Compound; Symmetry; Functional; Result
MgAuCu2; I4/mmm; GGA-PBEsol; "volume of the unit cell 113.3 Å³; number of atoms in the cell 8"
tetragonal CaTiO3 perovskite; -; HSE; volume of the unit cell (Z = 4) 222.3 Å³
RuAl2; I4/mmm; GGA-PBE; volume of the unit cell (6 atoms) 84.02 Å³
Ba2TiRuO6; P4/mmm; GGA-PBEsol; volume of the unit cell (Z = 1) 124.6 Å³
ordered Sn0.625Si0.375; P-4m2; r²SCAN; "volume of the unit cell (8 atoms) 231.2 Å³; volume per atom 28.90 Å³"
InGa2N3; P3m1; LDA; volume of the unit cell (6 atoms) 74.08 Å³
BaPdAgBiSb; Pma2; r²SCAN; volume of the unit cell (20 atoms) 535.3 Å³
InGaP2; R3m; HSE; "volume of the unit cell (hexagonal axes) 552.4 Å³; number of formula units Z 6"
CrF6; R-3; r²SCAN+rVV10; "volume of the unit cell (hexagonal axes) 252.6 Å³; number of formula units Z 3"
GeSiS2Se2; C2; LAK; "volume of the unit cell (12 atoms) 310.7 Å³; volume per atom 25.89 Å³"
Mn4Al3; I4/mmm; GGA-PBEsol; "volume of the unit cell (Z = 2) 164.0 Å³; volume per atom 11.71 Å³"
DyFe2Al; P-3m1; GGA-PBE; "volume of the unit cell 393.6 Å³; number of formula units Z 6"
InGaO3; R-3; PET-OMat-S (machine-learned potential); "volume of the unit cell (hexagonal axes) 348.7 Å³; number of atoms in the cell 30; volume per atom 11.62 Å³"
Zn5HgS6; P3m1; GGA-PBEsol; "volume of the unit cell 242.2 Å³; number of atoms in the cell 12"
PbMgSn2S4; Cmmm; MACE-MPA-0 (machine-learned potential); "volume of the unit cell 378.2 Å³; number of formula units Z 2"
C4H6Cl4Cu4N4; P21/c; r²SCAN+rVV10; "volume of the unit cell 554.0 Å³; number of atoms in the cell 44; volume per atom 12.59 Å³"
BaRhO3; P63/mmc; LDA+SOC; volume of the unit cell (10 atoms) 134.7 Å³
Sb3InTe6; R3m; r²SCAN+D3(BJ); "volume of the unit cell (hexagonal axes) 969.0 Å³; number of atoms in the cell 30"
ScGaAlN3; I4mm; PET-OMAD-S (machine-learned potential); "volume of the unit cell 117.0 Å³; number of formula units Z 2; volume per atom 9.748 Å³"
ordered Zr0.5Ti0.5O2; P-4m2; MACE-MPA-0 (machine-learned potential); "volume of the unit cell 66.37 Å³; number of atoms in the cell 6"
CoCu8; I4/mmm; GGA-PBEsol; "volume of the unit cell (18 atoms) 202.2 Å³; volume per atom 11.23 Å³"
Sc6TeO12; R-3; MACE-MPA-0 (machine-learned potential); volume of the unit cell (hexagonal axes, Z = 3) 670.1 Å³
monoclinic InVO4; C2/m; r²SCAN+rVV10; volume of the unit cell (Z = 8) 657.1 Å³
L12 AlCo3; -; PET-OMat-S (machine-learned potential); volume of the unit cell (4 atoms) 45.58 Å³
rh-In2O3; -; GGA-PBE; volume of the unit cell (hexagonal axes, 30 atoms) 398.3 Å³
Pb8Se3STe4; R-3m; GGA-PBEsol; "volume of the unit cell (hexagonal axes) 1460 Å³; number of formula units Z 3; volume per atom 30.42 Å³"
ZrPdGe; Pnma; MACE-MPA-0 (machine-learned potential); "volume of the unit cell 208.3 Å³; number of formula units Z 4; volume per atom 17.36 Å³"
ordered Mg2Si0.25Ge0.75; Pm-3m; PET-OMAD-S (machine-learned potential); volume of the unit cell (12 atoms) 256.0 Å³
InGaN2; Cm; GGA-PBE; "volume of the unit cell 221.0 Å³; number of formula units Z 4; volume per atom 13.81 Å³"
Ta4N3; I4/mmm; SG4; "volume of the unit cell (Z = 2) 162.4 Å³; volume per atom 11.60 Å³"
ZrTa2C3; P-3m1; GGA-PBEsol; "volume of the unit cell 68.93 Å³; number of atoms in the cell 6; volume per atom 11.49 Å³"
Li2Pt; P6/mmm; r²SCAN; volume of the unit cell (3 atoms) 40.59 Å³